{"compound": "copper hafnium oxide CuHfO3", "space_group": "#186", "method": "r²SCAN+U", "total spin moment per formula unit [μB]": 0.00}
{"compound": "KBaAu4", "space_group": "P6/mmm", "method": "DFT (r2SCAN)", "total spin moment per formula unit [μB]": 0.00}
{"compound": "barium iron ruthenium oxide Ba3FeRuO7", "space_group": "#107", "method": "r²SCAN+U", "total spin moment per formula unit [μB]": 0.00}
{"compound": "MnMo2O7", "space_group": "R-3", "method": "DFT (r2SCAN)", "total spin moment per formula unit [μB]": 0.00}